Calculated properties

PET-MAD-S 1.6 (machine-learned potential) predicts that TaNbW2 (space group Pmmm) has a volume of the conventional unit cell of 67.57 Å³, a number of formula units Z of 1 and a volume per atom of 16.89 Å³.
optB88-vdW gives GeSi2C3 (space group P3m1) a volume of the conventional unit cell of 133.9 Å³ and a number of formula units Z of 2.
r²SCAN gives HfBeSi (space group P63/mmc) a volume of the conventional unit cell of 84.00 Å³ and a number of atoms in the cell of 6.
PBEsol gives SrCa2PbTe4 (space group P2/m) a volume of the conventional unit cell of 265.4 Å³, a number of formula units Z of 1 and a volume per atom of 33.17 Å³.
r²SCAN gives Ba4Zn2Sb3P (space group Cm) a volume of the conventional unit cell (20 atoms) of 686.7 Å³.
r2SCAN+rVV10 gives HgCd2Te2Se (space group Cmc21) a volume of the conventional unit cell of 781.9 Å³ and a number of formula units Z of 4.
MACE-MPA-0+D3(BJ) (machine-learned potential) predicts that MgZnSi2O6 (space group R3) has a volume of the conventional unit cell (hexagonal axes) of 269.1 Å³, a number of formula units Z of 3 and a volume per atom of 8.969 Å³.
SevenNet-l3i5 (machine-learned potential) predicts that LaYCo2O6 (space group P-3m1) (remark: not the ground state) has a volume of the conventional unit cell (10 atoms) of 135.5 Å³.